First-principles data

r2SCAN gives orthorhombic LiNiPdGe in Pnma a unit cell volume of 199.0 Å³, a number of atoms in the cell of 16 and a volume per atom of 12.44 Å³.

HSE12s gives orthorhombic Cs₂TaBr₃ClI₂ in Fmm2 a unit cell volume of 1422 Å³ and a number of atoms in the cell of 36.

r2SCAN predicts that hexagonal PdPtSi in P6₃mc has a unit-cell volume of 90.72 Å³, a number of atoms in the cell of 6 and a volume per atom of 15.12 Å³.

r2SCAN predicts that α-LiAlO₂ has a cell volume V (hexagonal axes, 12 atoms) of 95.88 Å³ and a volume per atom of 7.990 Å³.

revPBE0 predicts that rhombohedral ordered HgS₀.₈Se₀.₂ in R3m has a unit cell volume (hexagonal axes, 30 atoms) of 813.9 Å³ and a volume per atom of 27.13 Å³.

r2SCAN+U gives CoFe2TcO6 in Pna21 a volume of the unit cell of 436.8 Å³ and a number of atoms in the cell of 40.

r2SCAN+U gives rhombohedral Tl₂NiMnO₆ in R3̄ a unit cell volume (hexagonal axes) of 332.4 Å³, a number of formula units Z of 3 and a volume per atom of 11.08 Å³.

r2SCAN predicts that triclinic Cu₂₁W₁₁Se₄S₄₀ in P1 has a unit-cell volume of 1727 Å³ and a number of formula units Z of 1.

PET-OMAD-S (machine-learned potential) predicts that CsSrBr3 in Pnma has a volume of the unit cell (Z = 4) of 788.7 Å³ and a volume per atom of 39.43 Å³.

PET-OMat-S (machine-learned potential) gives PbBiO2Cl in Cmcm a unit cell volume of 410.1 Å³ and a number of formula units Z of 4.

r2SCAN predicts that cubic Y₄MgNi in F4̄3m has a volume of the unit cell of 2576 Å³ and a number of formula units Z of 16.

r2SCAN predicts that orthorhombic CaYZn₁₀ in Pmmm has a cell volume of 201.2 Å³ and a number of atoms in the cell of 12.